When K2InH5 in P4/mmm, #123 is calculated with r2SCAN, the calculated minimum direct energy gap is 1.936 eV.